V2OF4 (C2/c) by r2SCAN+U -> electric field gradient Vzz at V 2.82 ×10²¹ V/m², η of the EFG at V 0.78, V quadrupolar coupling magnitude 3.55 MHz, max. NQR freq. (V) 0.711 MHz, electric field gradient Vzz at O -1.36 ×10²¹ V/m², η of the EFG at O 0.26